DFT results

r2SCAN meta-GGA run on cubic AlCoRuTa [#216], Ni_{Co}, 1 in every 8 substituted (remark: doubtful) finished: substitution energy = 0.18 eV
Boltzmann equation in PET-MAD, on a structure that the potential relaxed and DFT didn't run on MgSiN2 [Pna21], temperature: 300 finished: ratio of coherences' conductivity κ_C to total lattice thermal conductivity at 300 K (Boltzmann equation, machine-learned force field) = 0.69 %, Γ_4ph/Γ_total of heat-carrying modes (300 K, BTE, ML potential) = 2.0 %, phonon mean free path at 50% cumulative lattice thermal conductivity at 300 K (BTE, machine-learning potential) = 181.8 nm, κ_ph(300 K) along a from Boltzmann transport with a machine-learned force field = 46.35 W/m-K, lattice thermal conductivity along the b axis at 300 K from the Boltzmann transport equation with a machine-learning potential = 49.80 W/m-K, κ_L,c(300 K) from MLIP + phonon BTE = 49.33 W/m-K
r2SCAN meta-GGA run on hexagonal CaSiZn [#194] finished: electrical resistivity at 300 K = 80.0 μΩ·cm
r2SCAN with HSE06's shift run on a-Zn₀.₇₈W₀.₁₅In₀.₀₇O₁.₃₃₅ (remark: a learned potential made the glass) finished: refractive index n at λ = 633 nm = 2.069